First-principles data

Compound, Symmetry, Method, Result
Sr2NbO4, No. 64, r2SCAN+rVV10, unit cell volume 405.4 Å³; number of atoms in the cell 28
Tl2MnGe2O6, No. 43, PBE+U, unit cell volume (Z = 8) 1580 Å³
In2TeSe, No. 123, DFT-PBE, unit cell volume (4 atoms) 114.6 Å³
V5Pb, Cmmm, DFT-PBEsol, unit cell volume 174.3 Å³; number of atoms in the cell 12; volume per atom 14.52 Å³
barium hydride fluoride (BaHF), No. 189, vdW-DF-cx, unit cell volume (Z = 3) 162.1 Å³
LaYNi7, No. 160, MACE-MPA-0 (machine-learned potential), unit cell volume (hexagonal axes) 792.5 Å³; number of formula units Z 6
Ca2In, I4/mmm, PET-MAD-S 1.6 (machine-learned potential), unit cell volume 199.6 Å³; number of formula units Z 2
Mn2FeCo, No. 38, MEAM (force field), unit cell volume 189.7 Å³; number of atoms in the cell 16
Na2HgSnSe4, No. 82, PET-OMAD-S (machine-learned potential), unit cell volume 486.8 Å³; number of atoms in the cell 16; volume per atom 30.42 Å³
Ti2Co3Ga, No. 166, SevenNet-l3i5 (machine-learned potential), unit cell volume (hexagonal axes) 231.9 Å³; number of atoms in the cell 18
Be2STe, No. 26, r2SCAN-L, unit cell volume 145.8 Å³; number of formula units Z 2
CoAl2Si, No. 194, rMS-RPBEl, unit cell volume (Z = 2) 106.9 Å³
chalcopyrite BeSiAs2, No. 122, DFT-r2SCAN, unit cell volume (16 atoms) 302.9 Å³
Pt2InSn, No. 194, DFT-r2SCAN, unit cell volume (8 atoms) 153.6 Å³
FeNi12Ge3, P4/mmm, DFT-r2SCAN, unit cell volume (16 atoms) 176.0 Å³
AlBi2FeO6, R3, DFT-PBE, unit cell volume (hexagonal axes) 371.2 Å³; number of formula units Z 3
ScMg3In, R3m, DFT-r2SCAN, unit cell volume (hexagonal axes) 338.1 Å³; number of atoms in the cell 15
Pt2SiGe, No. 26, SevenNet-0 (machine-learned potential), unit cell volume (8 atoms) 131.0 Å³
CdCu7O8, No. 156, DFT-r2SCAN, unit cell volume 187.7 Å³; number of formula units Z 1
MoPt4Ni3, No. 139, PET-OMat-S (machine-learned potential), unit cell volume 221.4 Å³; number of atoms in the cell 16; volume per atom 13.84 Å³
Bi2TeO6, No. 64, DFT-r2SCAN, unit cell volume 482.7 Å³; number of formula units Z 4
MgZn2-type GdRu2, -, r2SCANh, unit cell volume 214.8 Å³; number of atoms in the cell 12; volume per atom 17.90 Å³
Ti2MoZn, Fm-3m, DFT-r2SCAN, unit cell volume 247.7 Å³; number of formula units Z 4
KAgInCl6, C2, PET-OMAD-S (machine-learned potential), unit cell volume 517.4 Å³; number of atoms in the cell 18
CaAs2O6, No. 15, DFT-r2SCAN, unit cell volume 542.2 Å³; number of atoms in the cell 36
AlCo5Ni4, No. 156, DFT-PBEsol, unit cell volume 106.6 Å³; number of atoms in the cell 10; volume per atom 10.66 Å³
NaAsS2, C2/c, DFT-PBE, unit cell volume 374.9 Å³; number of formula units Z 4
Ti2NbC2, No. 12, DFT-r2SCAN, unit cell volume 247.0 Å³; number of formula units Z 4
NiAs-type TiTe, P63/mmc, DFT-PBEsol, unit cell volume 81.52 Å³; number of atoms in the cell 4
CuGe53, F-43m, DFT-r2SCAN, unit cell volume (Z = 4) 4916 Å³
Tl2Ac2SnTe5, No. 8, r2SCAN+rVV10, unit cell volume (20 atoms) 759.4 Å³
C4SiGe5, Cm, DFT-PBEsol, unit cell volume 267.8 Å³; number of formula units Z 2